Simulation summary

compound & symmetry & method & result \\
\hline
BNH & P2_1/c, No. 14 & the Bethe-Salpeter equation (on r²SCAN's bands) & BSE-calculated electron–hole binding energy of the lowest-lying spin-singlet exciton 1.105 eV; energy of the lowest singlet exciton relative to the lowest triplet 292.5 meV; lowest bright exciton oscillator strength for optimally polarised light 15.7 per nm³; total oscillator strength f_tot of the first bright exciton 5.25 per nm³; offset above S1 of the lowest singlet exciton that is not optically dark 26 meV; energy offset ΔE of the lowest optically bright exciton from the lowest singlet state 26 meV \\
MgGaAlSiN4 & Pc, No. 7 & the Bethe-Salpeter equation (on r²SCAN's bands) & BSE-calculated electron–hole binding energy of the lowest-lying spin-singlet exciton 0.202 eV; energy offset ΔE of the lowest optically bright exciton from the lowest singlet state 0.000 meV; offset above S1 of the lowest singlet exciton that is not optically dark 0.000 meV; total oscillator strength f_tot of the first bright exciton 0.55 per nm³; lowest bright exciton oscillator strength for optimally polarised light 1.7 per nm³ \\
AuS3O9F3 & P2_1/c, No. 14 & the Bethe-Salpeter equation (on r²SCAN's bands) & BSE-calculated electron–hole binding energy of the lowest-lying spin-singlet exciton 2.455 eV; energy of the lowest singlet exciton relative to the lowest triplet 363.1 meV; lowest bright exciton oscillator strength for optimally polarised light 0.4 per nm³; total oscillator strength f_tot of the first bright exciton 0.13 per nm³; offset above S1 of the lowest singlet exciton that is not optically dark 548 meV; energy offset ΔE of the lowest optically bright exciton from the lowest singlet state 565 meV \\
HXeF & R3m, No. 160 & the Bethe-Salpeter equation (on r²SCAN's bands) & BSE-calculated electron–hole binding energy of the lowest-lying spin-singlet exciton 1.885 eV; energy of the lowest singlet exciton relative to the lowest triplet 1063.0 meV; lowest bright exciton oscillator strength for optimally polarised light 0.4 per nm³; total oscillator strength f_tot of the first bright exciton 0.29 per nm³; offset above S1 of the lowest singlet exciton that is not optically dark 0.000 meV; energy offset ΔE of the lowest optically bright exciton from the lowest singlet state 0.000 meV \\